First-principles data

| compound | symmetry | case | functional | remark | result |
|---|---|---|---|---|---|
| ordered CdTe0.5Se0.5 | P-4m2, #115 | Cd-site vacancy | r2SCAN+rVV10 with HSE06 band edges | further charges may be stable | zero-phonon line energy E_ZPL for capture of a hole by the defect with charge -1 0.69 eV; lattice relaxation energy for hole capture by the -1 charge state 0.17 eV; mean phonon energy Eph for capture of a hole by the -1 charge state 4 meV; lower bound on the electron–phonon coupling strength (Huang–Rhys S) for hole capture at defect charge -1 40.5; classical NMP hole-capture barrier (initial charge state -1) 0.39 eV; PL band maximum ħω_max for radiative capture of a VBM hole in charge state -1 0.52 eV |
| Li2PtI6O18 | P3, #143 | interstitial O | r2SCAN with HSE06 band edges | - | zero-phonon line energy E_ZPL for capture of a hole by the defect with charge -2 1.90 eV; lattice relaxation energy for hole capture by the -2 charge state 0.48 eV; mean phonon energy Eph for capture of a hole by the -2 charge state 42 meV; lower bound on the electron–phonon coupling strength (Huang–Rhys S) for hole capture at defect charge -2 11.3; classical NMP hole-capture barrier (initial charge state -2) 1.07 eV; PL band maximum ħω_max for radiative capture of a VBM hole in charge state -2 1.43 eV |
| ordered Sr0.75Ca0.25O | Cmmm, #65 | Ca-site vacancy | r2SCAN with HSE06 band edges | - | E_ZPL (electron capture, initial charge -1) 3.36 eV; relaxation energy for electron capture in charge state -1 0.73 eV; ⟨ħω⟩ (e⁻ capture, initial q = -1) 42 meV; lower limit of the Huang-Rhys parameter for electron capture at q = -1 17.2; configuration-coordinate crossing-point barrier for electron capture by the -1 charge state 2.38 eV; vertical emission energy for radiative electron capture by the -1 state 2.63 eV |
| In2ZnCu2S5 | Cm, #8 | In-site vacancy, on the 2a site, fractional coordinates 0.8, 0, 0.82 | r2SCAN with HSE06 band edges | further charges may be stable | E_ZPL (electron capture, initial charge -2) 0.36 eV; relaxation energy for electron capture in charge state -2 0.20 eV; ⟨ħω⟩ (e⁻ capture, initial q = -2) 25 meV; lower limit of the Huang-Rhys parameter for electron capture at q = -2 7.9; configuration-coordinate crossing-point barrier for electron capture by the -2 charge state 0.03 eV |